Simulation summary

| formula | symmetry | method | result |
|---|---|---|---|
| BaSrCaH4Cl2 | P4/nmm | r2SCAN meta-GGA | cell volume V 339.1 Å³; number of formula units Z 2 |
| Ag3AuTe2 | I4132 | r2SCAN meta-GGA | cell volume V 1147 Å³; number of atoms in the cell 48 |